DFT results

In the lab, Ag2CdGeS4 (Pmn21) shows a density of 4.8334 g/cm³ (orthorhombic, Pmn2_1, X-ray density). When Ag2CdGeS4 [Pmn21] is calculated with r2SCAN, the formation energy relative to the convex hull is 0.0 meV atom⁻¹, the cohesion energy is 3.26 eV/atom and the mass per unit volume is 4.78 g cm⁻³.